Simulation summary

Q: What does r²SCAN give for Fe2Ru(CN)6 (space group P-31m)?
A: The heat of formation is 0.20 eV per atom.

Task: estimate the HSE06 result for KSr2Br5 (space group I4/mcm).
Answer: calculated bandgap 5.47 eV

Task: estimate the r²SCAN result for a S atom occupying a N lattice site (S_N) (site 4 of 6) in In2GaAl3N6 (space group P3m1) (1 out of 18).
Answer: calculated maximum gap around the Fermi energy 1.150 eV and calculated gap between the highest occupied and lowest unoccupied levels 0.000 eV

Task: estimate the r²SCAN result for La2Au7Sb3 (space group C2/m) (NM calculation).
Answer: density ρ 11.77 g/cm³, cohesive energy per atom 3.85 eV per atom and N(EF) 0.302 per eV per atom

Task: estimate the PBE+D3(BJ) result for CaZn3O4 (space group P-43m).
Answer: mh* (harmonic average over directions) 0.944 m0, modulus of rigidity (Hill average) 18.86 GPa, Hill Young's modulus EH 53.41 GPa, C11 120.6 GPa and C12 99.20 GPa

Q: What does HSE06 give for alpha-lithium ditellurite?
A: The calculated Eg (direct) is 4.45 eV.

Q: What does SevenNet-l3i5 (machine-learned potential) give for Sn2ZnO3 (space group P-3m1)?
A: The average volume per atom is 14.0 A^3/atom.

Q: What does r²SCAN give for Lu2RuZn (space group Fm-3m)?
A: The phonon-limited resistivity at room temperature along the most conductive direction (r2SCAN) is 15.95 μΩ-cm.